Calculated properties

compound & method & remark & calculated energy difference ΔE (absorption onset minus band gap) [eV] & threshold energy for direct absorption of 10 per micrometer [eV] & α at 589 nm (direct transitions only) [per μm] & photovoltaic efficiency limit of a 0.5 μm film from direct optical transitions [%] \\
\hline
perovskite O3PrRu & r2SCAN shifted to the HSE06 gap & 4f levels left out & 0.11 & 1.91 & 35 & 25.7 \\